Simulation summary

1. Ge2 Na2 Se6 Zn1 (No. 140): AM05 conventional cell volume (Z = 4) 1171 Å³
2. B1 Ca1 Pd1 Pt3 (No. 191): r2SCAN conventional cell volume (Z = 2) 194.3 Å³
3. Al1 Ru1 (No. 131): PET-OMAD-S (machine-learned potential) conventional cell volume (Z = 4) 110.9 Å³, volume per atom 13.86 Å³
4. PuFe2GeC (Cmcm): r2SCAN conventional cell volume 287.8 Å³, number of atoms in the cell 20
5. α-Li2O: r2SCAN conventional cell volume (Z = 4) 94.66 Å³
6. TaHf2Cr4Mo (Pmmm): r2SCAN conventional cell volume 120.9 Å³, number of atoms in the cell 8
7. monoclinic CuF2: r2SCAN conventional cell volume (6 atoms) 68.88 Å³
8. Cu1 Sb1 Te1 (No. 62): HSE06 conventional cell volume 345.7 Å³, number of formula units Z 4, volume per atom 28.81 Å³
9. Cu2 Ga1 In1 S1 Se3 (No. 1): PBEsol conventional cell volume 175.0 Å³, number of formula units Z 1, volume per atom 21.88 Å³
10. RhCu7 (P-6m2): r2SCAN conventional cell volume (Z = 1) 104.3 Å³, volume per atom 13.04 Å³
11. Ag1 Ga2 O6 Zr1 (No. 15): r2SCAN conventional cell volume (Z = 4) 508.0 Å³
12. SrZnO2 (P3121): vdW-DF-cx conventional cell volume 183.1 Å³, number of atoms in the cell 12
13. Mo3 Ni1 Rh4 (No. 139): r2SCAN conventional cell volume (Z = 2) 222.6 Å³
14. LaOsAl4 (Pmma): r2SCAN conventional cell volume (Z = 2) 232.7 Å³, volume per atom 19.39 Å³
15. Ba2 Br1 Na1 O6 (No. 225): MACE-MPA-0 (machine-learned potential) conventional cell volume (Z = 4) 571.2 Å³, volume per atom 14.28 Å³
16. Ge7 Si1 (No. 115): PBEsol conventional cell volume 180.5 Å³, number of formula units Z 1, volume per atom 22.56 Å³
17. B2 Cr1 Ta1 (No. 6): PBEsol conventional cell volume (Z = 1) 38.94 Å³
18. rock-salt CdO: r2SCAN conventional cell volume (8 atoms) 105.5 Å³
19. As1 La1 Sn1 Zn2 (No. 129): WC conventional cell volume 217.4 Å³, number of atoms in the cell 10
20. As4 Ba3 Cd2 Mn4 (No. 139): r2SCAN conventional cell volume (Z = 2) 675.7 Å³
21. Ti2AgZn (P4/mmm): r2SCAN conventional cell volume 64.88 Å³, number of formula units Z 1
22. Co6 Ni4 Pd1 Pt3 (No. 1): PBEsol conventional cell volume (14 atoms) 165.8 Å³
23. Co2WMoO8 (P2): PET-OMat-S (machine-learned potential) conventional cell volume 135.6 Å³, number of atoms in the cell 12
24. Co2 Cs2 O5 (No. 66): r2SCAN+U conventional cell volume 738.0 Å³, number of atoms in the cell 36